At the r2SCAN level, the (10-10) facet of ZrCo<sub>3</sub>B<sub>2</sub> (P6/mmm) (outermost layer ZrCo, subsurface B) shows an electron work function of 4.80 eV.

According to r2SCAN, the (100) surface of Hf5N2 (C2/c) (ending in half a plane of Hf over Hf and N) has an electron work function of 3.85 eV.

According to PBEsol, the (0001) facet of triiron silicide (Fe<sub>3</sub>Si) (P6<sub>3</sub>/mmc) (4.1 Å film) has an electron work function of 5.05 eV.

According to r2SCAN, the (010) facet of Hf<sub>2</sub>Ni<sub>3</sub>Rh<sub>3</sub> (Pmmm) (outermost layer Ni<sub>3</sub>Rh, subsurface Hf<sub>2</sub>Rh<sub>2</sub>) has an electron work function of 4.39 eV.

At the r2SCAN level, the (112) surface of Sc2Hf2ZrN5 (I4/mmm) shows an electron work function of 2.17 eV.

According to r2SCAN, the (10-1) surface of Mg4Ag2In5 (P2/m) (ending in In over Mg) has an electron work function of 3.77 eV.

At the r2SCAN level, the (011) facet of Nb<sub>3</sub>B<sub>4</sub> (Immm) (outermost layer a half-occupied layer of Nb, subsurface B) shows an electron work function of 4.29 eV. In experiments on Nb3B4 (Immm), the work function is 3.89 eV (298 K).

At the r2SCAN level, the (011) surface of HfFe2Si2 (Pbcm) (ending in Hf over Si) shows an electron work function of 4.33 eV.

According to r2SCAN+rVV10, the (101) facet of CaNi<sub>4</sub>Sb<sub>2</sub> (I4/mcm) (13.5 Å film) has an electron work function of 3.98 eV.

According to HSE06, the (110) facet of Sc<sub>2</sub>FeAg (P4/mmm) (8.8 Å film) (remark: doubtful) has an electron work function of 3.71 eV.

According to HSE06, the (010) facet of Hf<sub>5</sub>ZrRu<sub>6</sub> (Cmmm) (6.8 Å film) has an electron work function of 4.40 eV.

According to r2SCAN+rVV10, the (101) surface of La2Bi (I4/mmm) (ending in half a plane of La over La and Bi) has an electron work function of 2.75 eV.